Crystal	Symmetry	Theory	Absorption cross section per particle volume (C_abs/V) for a small sphere immersed in water, 400 to 700 nm [μm²/μm³]	Absorption cross section per particle volume (C_abs/V) for a small sphere immersed in water, 700 to 1350 nm [μm²/μm³]
SrNiIn5	P4/mmm	r²SCAN	13	3.4
RhAu5Zn8	I-4	r²SCAN	13	2.4
La2ZrNi9	R-3m	r²SCAN	14	3.8
PrZn11	I41/amd	r²SCAN	7.6	3.2
LiNi2Si	Fm-3m	r²SCAN	27	7.0
IrPt3Zn4	P4/mmm	r²SCAN	20	5.2
BaIrB	Cmce	r²SCAN	16	6.1
Pt2Cu5Al	Pbam	r²SCAN	20	3.5